Simulation summary

Calculations on YSc3Al2N6 (P2/m, no. 10) with DFT-HSE06 yield a unit-cell volume of 131.6 Å³, a number of formula units Z of 1 and a volume per atom of 10.97 Å³. Calculations on Hf5Se (C2/m, no. 12) with DFT-r2SCAN yield a cell volume of 251.7 Å³ and a number of formula units Z of 2. Calculations on 4H-Ge with PET-OMat-S (machine-learned potential) yield a unit cell volume of 191.8 Å³ and a number of atoms in the cell of 8. Calculations on Ru8Si9Ge3 (C2, no. 5) with PET-MAD-S 1.6 (machine-learned potential) yield a unit cell volume of 568.8 Å³ and a number of formula units Z of 2. With vdW-DF3-opt2, we obtain for Ti5S2Se6Te2 (P3m1, no. 156) a cell volume V of 330.2 Å³ and a number of formula units Z of 1. With DFT-PBEsol, we obtain for Ga3P2Sb (I-4m2, no. 119) a unit-cell volume (Z = 2) of 272.2 Å³. Calculations on LiCo2Cl6 (C2/c) with r2SCAN+U+rVV10 yield a volume of the unit cell (Z = 4) of 816.1 Å³ and a volume per atom of 22.67 Å³. Calculations on Sc6As2PSe3 (C2/m, no. 12) with DFT-r2SCAN yield a volume of the unit cell (Z = 2) of 485.3 Å³. Calculations on Ga2SeS2 (Imm2, no. 44) with BEEF-vdW yield a unit cell volume of 239.8 Å³ and a number of formula units Z of 2. With SevenNet-0 (machine-learned potential), we obtain for Ga2AlSbAs2 (P3m1, no. 156) a cell volume of 155.2 Å³ and a number of formula units Z of 1. Calculations on Cs2PtCl6 (Fm-3m, no. 225) with DFT-HSE06 yield a volume of the unit cell (Z = 4) of 1155 Å³ and a volume per atom of 32.08 Å³. With r2SCAN+D4, we obtain for BiS2 (P63/mmc, no. 194) a unit cell volume of 145.2 Å³, a number of atoms in the cell of 6 and a volume per atom of 24.20 Å³.